Calculated properties

With r2SCAN+U, we obtain for FeAgRbF6 [Imm2] a cell volume of 872.6 Å³, a number of atoms in the cell of 54 and a volume per atom of 16.16 Å³.
With DFT (r2SCAN), we obtain for Sn2Mn [I4/mcm] a cell volume of 250.6 Å³, a number of atoms in the cell of 12 and a volume per atom of 20.88 Å³.
Calculations on RuAl3Sc4 [Im-3m] with PET-OMat-S (machine-learned potential) yield a cell volume of 295.3 Å³, a number of formula units Z of 2 and a volume per atom of 18.45 Å³.
With revPBE, we obtain for CoCu [R-3m] a cell volume (hexagonal axes, 6 atoms) of 70.77 Å³.
Calculations on triclinic RuP4 with PET-OMAD-S (machine-learned potential) yield a cell volume of 229.7 Å³, a number of atoms in the cell of 15 and a volume per atom of 15.32 Å³.
With vdW-DF2, we obtain for K3CrO8 [I-42m] a cell volume (Z = 2) of 359.4 Å³.
Calculations on Cs2SnCl4I2 [I4/mmm] with hybrid DFT (HSE06) yield a cell volume (18 atoms) of 689.5 Å³.
Calculations on ScOBr [Pnma] with r2SCAN+rVV10 yield a cell volume (36 atoms) of 771.8 Å³.
With DFT (r2SCAN), we obtain for SnZnSc [P63/mmc] a cell volume (6 atoms) of 118.8 Å³.
Calculations on BaLiP [P63/mmc] with LAK yield a cell volume (Z = 2) of 156.5 Å³.
With DFT-LDA, we obtain for AgYSe2 [P-3m1] a cell volume of 88.31 Å³ and a number of formula units Z of 1.
Calculations on Ir2Hf2Ca [I4/mmm] with DFT (PBEsol) yield a cell volume (Z = 2) of 215.4 Å³.
Calculations on zircon-type NbBO4 with r2SCAN+rVV10 yield a cell volume of 211.7 Å³, a number of formula units Z of 4 and a volume per atom of 8.820 Å³.
Calculations on SiS2 [P21/c] with r2SCAN+rVV10 yield a cell volume (Z = 4) of 274.6 Å³.
Calculations on Ag2Cs3Ge2Cl9 [Cm] with DFT (r2SCAN) yield a cell volume (32 atoms) of 972.8 Å³.
Calculations on TlOF [C2/c] with DFT (r2SCAN) yield a cell volume (12 atoms) of 170.9 Å³.